Fe₇Ir (space group No. 139) by PBEsol+SOC -> magnetic moment 18.15 μB per formula unit
MnScN₂ (space group No. 129) by r2SCAN -> total spin moment 0.00 μB/formula unit